Formula, Space group, Functional, E_BP − E_CBM (shifted) [eV]
ordered BeSnAs0.5P1.5, C2, derived from HSE06 and from an estimate of the branch point (r²SCAN), -1.160